First-principles data

crystal & space group & method & exothermicity of the H₂ uptake reaction [eV per molecule] & gravimetric H₂ uptake in the first step [%] \\
\hline
Nb11MoSb4 & P-4m2 & r2SCAN & 0.44 & 0.44 \\